Calculated properties

According to AM05, TaCr3Al2C2 [P3m1] has a conventional cell volume of 93.45 Å³ and a number of atoms in the cell of 8. At the r2SCAN+rVV10 level, PbNb2CF2 [P-3m1] shows a conventional cell volume (12 atoms) of 185.3 Å³.